First-principles data

Q: What does r2SCAN meta-GGA give for the Znᵢ defect in Zr₄SiC₃ (space group P6₃/mmc, #194)?
A: The interstitial zinc binding energy is 0.05 eV, the voltage for inserting one zinc atom is 0.02 V, the partial atomic volume of a single added Zn atom is 9.8 Å^3 and the change in total magnetization of the cell upon insertion of one Zn atom is 0.00 Bohr magnetons.